{"compound": "Pb3S2Te", "space_group": "P-3m1", "method": "r²SCAN", "cell volume V [Å³]": 175.2, "number of formula units Z": 1}
{"compound": "Sr3Pb5TeBr14", "space_group": "Imm2", "method": "r²SCAN", "cell volume V (46 atoms) [Å³]": 1467}
{"compound": "Li2MgZnP2", "space_group": "I-42d", "method": "r2SCAN+rVV10", "cell volume V [Å³]": 397.9, "number of atoms in the cell": 24}
{"compound": "CdSnO2", "space_group": "P2_1/m", "method": "PET-MAD-S 1.6+D3(BJ) (machine-learned potential)", "cell volume V [Å³]": 133.7, "number of formula units Z": 2}